Q: What does r²SCAN give for ScZnAlO₄ (R3m) (uniaxial [0001] strain of -1.2%)?
A: The mean transverse normal strain is 0.384 %.

Q: What does r²SCAN give for SiGe (P4₃22) (uniaxial [001] strain of +2.4%)?
A: The mean transverse normal strain is -0.605 %.

Task: estimate the r²SCAN result for PdNiInSn (P4mm) (-3.6% uniaxial strain along [001]).
Answer: mean transverse normal strain 1.520 %

Q: What does HSE06 give for Ca₂BiBr (R3̄m) (uniaxial [0001] strain of +2%)?
A: The mean transverse normal strain is -0.401 %.